Computed values

## Al2Ga2In2N3AsP2 [P1]
DFT-PBEsol results
cell volume: 202.6 Å³
number of formula units Z: 1
volume per atom: 16.88 Å³

## NbTa2Fe3 [P4/mmm]
DFT (LDA) results
unit-cell volume (6 atoms): 80.99 Å³

## Al4GeSb2Te [I-42m]
MACE-MPA-0 (machine-learned potential) results
volume of the unit cell (16 atoms): 457.2 Å³

## SnNiCuAg [F-43m]
DFT-PBE results
volume of the conventional unit cell: 247.2 Å³
number of atoms in the cell: 16